Computed values

* InAs₁₋ₓSbₓ (x = 0.3125)/In₀.₆₈₇₅Al₀.₃₁₂₅P₀.₄₃₇₅Sb₀.₅₆₂₅ on GaSb(001): HSE06 + SOC calculated bandgap of the second layer 0.971 eV